First-principles data

Compound & Symmetry & Case & Theory & Remark & Result \\
\hline
tetragonal TmOI & #129 & O-on-I antisite (O_I) & r2SCAN+rVV10 with HSE06 band edges & - & ZPL (e⁻ capture at q = 0) 3.41 eV; Franck–Condon shift for electron capture at charge 0 1.61 eV; average phonon energy ⟨ħω⟩ for electron trapping at a defect of charge 0 33 meV; HR factor S, lower limit (e⁻ capture, charge state 0) 48.9; classical CC-diagram barrier to nonradiative electron trapping by a defect of charge 0 0.51 eV; E_em (radiative e⁻ capture, initial charge 0) 1.81 eV \\
C18H18Br2N2 & P21/c & P on N's site & r2SCAN+rVV10 with HSE06 band edges & Its formation energy is below zero at every Fermi level, so either the crystal takes up this defect in bulk, or a competing phase that would limit it isn't listed & ZPL (e⁻ capture at q = +2) 3.57 eV; Franck–Condon shift for electron capture at charge +2 0.63 eV; average phonon energy ⟨ħω⟩ for electron trapping at a defect of charge +2 57 meV; E_em (radiative e⁻ capture, initial charge +2) 2.94 eV; emission FWHM at 300 K for electron capture in charge state +2 0.50 eV \\
rutile ZnF2 & #136 & native F interstitial (F_i) & r2SCAN with HSE06 band edges & - & ZPL (e⁻ capture at q = 0) 4.29 eV; Franck–Condon shift for electron capture at charge 0 2.53 eV; E_em (radiative e⁻ capture, initial charge 0) 1.76 eV; emission FWHM at 300 K for electron capture in charge state 0 0.99 eV \\
orthorhombic Zn2MgS3 & #44 & N replacing S (N_S), Wyckoff position 2b at (0, 0.5, 0.23) & r2SCAN with HSE06 band edges & - & ZPL (e⁻ capture at q = 0) 2.78 eV; Franck–Condon shift for electron capture at charge 0 0.52 eV; average phonon energy ⟨ħω⟩ for electron trapping at a defect of charge 0 41 meV; HR factor S, lower limit (e⁻ capture, charge state 0) 12.7; classical CC-diagram barrier to nonradiative electron trapping by a defect of charge 0 2.42 eV; E_em (radiative e⁻ capture, initial charge 0) 2.26 eV \\
monoclinic Sc2Se3O10 & #14 & F replacing O (F_O), Wyckoff position 4e at (0.23, 0.53, 0.48) & r2SCAN with HSE06 band edges & - & ZPL (e⁻ capture at q = +1) 2.96 eV; classical CC-diagram barrier to nonradiative electron trapping by a defect of charge +1 0.11 eV \\
SrCaP2 & P-62m & N on P's site, site 4h at 1/3 2/3 0.31 & r2SCAN+rVV10 with HSE06 band edges & further charges may be stable & ZPL (e⁻ capture at q = +1) 0.85 eV; Franck–Condon shift for electron capture at charge +1 0.30 eV; average phonon energy ⟨ħω⟩ for electron trapping at a defect of charge +1 46 meV; HR factor S, lower limit (e⁻ capture, charge state +1) 6.6; classical CC-diagram barrier to nonradiative electron trapping by a defect of charge +1 0.25 eV; E_em (radiative e⁻ capture, initial charge +1) 0.55 eV \\
orthorhombic ordered Cd0.25Zn0.75Se & #38 & vacancy on the Cd sublattice (V_Cd) & r2SCAN+rVV10 with HSE06 band edges & - & ZPL (e⁻ capture at q = -1) 1.08 eV \\
orthorhombic Sn3TiO8 & #71 & native Ti interstitial (Ti_i) & hybrid DFT (HSE06) & - & ZPL (h⁺ capture at q = +3) 2.29 eV; relaxation energy for hole capture in charge state +3 1.19 eV; average vibrational quantum for hole capture by a center of charge +3 74 meV; lower bound on the electron–phonon coupling strength (Huang–Rhys S) for hole capture at defect charge +3 16.2; classical hole capture barrier from the configuration coordinate diagram (initial charge +3) 0.26 eV; free-to-bound emission peak (radiative hole capture, initial q = +3) 1.10 eV \\
monoclinic SnPO3F & #14 & O-on-F antisite (O_F) & r2SCAN+rVV10 with HSE06 band edges & - & ZPL (e⁻ capture at q = 0) 2.90 eV; Franck–Condon shift for electron capture at charge 0 1.64 eV; average phonon energy ⟨ħω⟩ for electron trapping at a defect of charge 0 59 meV; classical CC-diagram barrier to nonradiative electron trapping by a defect of charge 0 0.24 eV; E_em (radiative e⁻ capture, initial charge 0) 1.25 eV; emission FWHM at 300 K for electron capture in charge state 0 0.81 eV \\
hexagonal ordered W0.75Mo0.25Se2 & #187 & vacancy on the Se sublattice (V_Se), 2h (1/3, 2/3, z) site with z = 0.44 & r2SCAN+rVV10 with HSE06 band edges & - & ZPL (h⁺ capture at q = -1) 0.89 eV; relaxation energy for hole capture in charge state -1 0.07 eV; free-to-bound emission peak (radiative hole capture, initial q = -1) 0.82 eV; full width at half maximum of the emission band at 300 K for hole capture at charge -1 0.14 eV \\
tetragonal LiBO2 & #122 & Mn replacing Li (Mn_Li) & r2SCAN with HSE06 band edges & further charges may be stable & ZPL (h⁺ capture at q = 0) 6.81 eV; relaxation energy for hole capture in charge state 0 1.07 eV; average vibrational quantum for hole capture by a center of charge 0 106 meV; lower bound on the electron–phonon coupling strength (Huang–Rhys S) for hole capture at defect charge 0 10.1; classical hole capture barrier from the configuration coordinate diagram (initial charge 0) 7.67 eV; free-to-bound emission peak (radiative hole capture, initial q = 0) 5.73 eV \\
monoclinic Cd2K3SbO6 & #12 & Si replacing Sb (Si_Sb) & r2SCAN with HSE06 band edges & further charges may be stable & ZPL (e⁻ capture at q = 0) 1.66 eV; Franck–Condon shift for electron capture at charge 0 0.94 eV; average phonon energy ⟨ħω⟩ for electron trapping at a defect of charge 0 59 meV; HR factor S, lower limit (e⁻ capture, charge state 0) 15.9; classical CC-diagram barrier to nonradiative electron trapping by a defect of charge 0 0.14 eV; E_em (radiative e⁻ capture, initial charge 0) 0.72 eV \\
monoclinic TiMg3BaN4 & #8 & vacancy on the Mg sublattice (V_Mg), on the 2a site, fractional coordinates 0.37, 0, 0.19 & r2SCAN with HSE06 band edges & further charges may be stable & ZPL (e⁻ capture at q = -1) 2.10 eV; Franck–Condon shift for electron capture at charge -1 0.57 eV; average phonon energy ⟨ħω⟩ for electron trapping at a defect of charge -1 55 meV; E_em (radiative e⁻ capture, initial charge -1) 1.53 eV \\
PtSiSb & Pbca & Sb vacancy & r2SCAN with HSE06 band edges & - & ZPL (h⁺ capture at q = 0) 0.23 eV; relaxation energy for hole capture in charge state 0 0.04 eV; free-to-bound emission peak (radiative hole capture, initial q = 0) 0.18 eV; full width at half maximum of the emission band at 300 K for hole capture at charge 0 0.11 eV \\
monoclinic MoSrO4 & #14 & N replacing O (N_O), Wyckoff position 4e at (0.34, 0.6, 0.01) & r2SCAN with HSE06 band edges & further charges may be stable & ZPL (e⁻ capture at q = 0) 3.16 eV; Franck–Condon shift for electron capture at charge 0 1.07 eV; average phonon energy ⟨ħω⟩ for electron trapping at a defect of charge 0 64 meV; HR factor S, lower limit (e⁻ capture, charge state 0) 16.7; classical CC-diagram barrier to nonradiative electron trapping by a defect of charge 0 1.03 eV; E_em (radiative e⁻ capture, initial charge 0) 2.10 eV \\
monoclinic Y2O3 & C2/m & interstitial Y & r2SCAN with HSE06 band edges & - & ZPL (h⁺ capture at q = +2) 4.51 eV; relaxation energy for hole capture in charge state +2 0.71 eV; average vibrational quantum for hole capture by a center of charge +2 64 meV; lower bound on the electron–phonon coupling strength (Huang–Rhys S) for hole capture at defect charge +2 11.1; classical hole capture barrier from the configuration coordinate diagram (initial charge +2) 5.09 eV; free-to-bound emission peak (radiative hole capture, initial q = +2) 3.80 eV \\